DFT results

NaYbSi2O6 (C2/c) by r²SCAN => cell volume V (40 atoms) 490.8 Å³
Sr2RuFeO6 (C2/m) by PET-OMat-S (machine-learned potential) => cell volume V (Z = 2) 247.7 Å³